formula & symmetry & functional & remark & Pugh ratio (K/G) & longitudinal sound velocity [km/s] & S-wave velocity V_S [km/s] & average speed of sound [km/s] & T_Debye [K] & minimum lattice contribution to the thermal conductivity [W/m-K] \\
\hline
ye'elimite (Ca4Al6O12(SO4)) & I-43m & r2SCAN meta-GGA & - & 3.30 & 6.97 & 3.24 & 3.65 & 452 & 1.3 \\
tetragonal Sr₂CuMnO₃S & P4/nmm, no. 129 & r2SCAN meta-GGA & - & 1.81 & 5.77 & 3.26 & 3.62 & 441 & 1.1 \\
CaCuRhF6 & P42nm & r2SCAN meta-GGA & - & 4.51 & 5.06 & 2.09 & 2.37 & 297 & 0.91 \\
CaFeSi & P4/nmm & r2SCAN meta-GGA & metallic, and in good metals electrons carry most of the heat & 1.45 & 5.83 & 3.50 & 3.87 & 430 & 0.99 \\
tetragonal Ti-Mn-Fe compound Ti₃Mn₂Fe & P4/mmm, no. 123 & r2SCAN meta-GGA & metallic, and in good metals electrons carry most of the heat & 1.00 & 4.98 & 3.26 & 3.58 & 446 & 1.1 \\
orthorhombic Ho-Tl compound Ho₃Tl₅ & Cmcm, no. 63 & r2SCAN meta-GGA & metallic, and in good metals electrons carry most of the heat & 2.67 & 2.79 & 1.40 & 1.57 & 157 & 0.35 \\
trigonal Sr₂CuZnO₂Se₂ & P3m1, no. 156 & r2SCAN meta-GGA & - & 2.26 & 4.43 & 2.34 & 2.61 & 286 & 0.68 \\
orthorhombic barium samarium oxide BaSm₂O₄ & Pnma, no. 62 & r2SCAN meta-GGA & - & 2.02 & 5.10 & 2.78 & 3.10 & 363 & 0.91 \\